First-principles data

Hf3ZrPd2 (P4mm) / mBEEF / volume of the conventional unit cell: 114.1 Å³ / number of atoms in the cell: 6 / volume per atom: 19.01 Å³
Sn2SSe (P4/mmm) / rSCAN / unit cell volume: 103.3 Å³ / number of atoms in the cell: 4
B2 ruthenium aluminide (Pm-3m) / PBEsol / unit cell volume (Z = 1): 26.36 Å³
Pd7Ge3Si (P-6m2) / HSE06 / volume of the conventional unit cell: 168.5 Å³ / number of formula units Z: 1
hafnium titanium gallium oxide HfTi5Ga2O2 (Amm2) / HSE06 / conventional cell volume: 275.7 Å³ / number of atoms in the cell: 20
lanthanum platinum antimonide La2Pt2Sb (Cmmm) / r2SCAN / cell volume: 252.5 Å³ / number of atoms in the cell: 10
barium scandium molybdenum fluoride Ba4ScMo3F20 (P-1) / r2SCAN+U / unit-cell volume (Z = 1): 544.3 Å³
BaSrZr2O6 (Pmm2) / MACE-MPA-0 (machine-learned potential) / unit-cell volume: 151.4 Å³ / number of formula units Z: 1